Computed values

1. P4_2/mcm AgTaF6(001) with a P6_3/mmc Ti2AlN(0001) overlayer: r2SCAN+rVV10 minimum atom–atom distance between film and substrate 2.02 Å, interface dipole 0.86 eV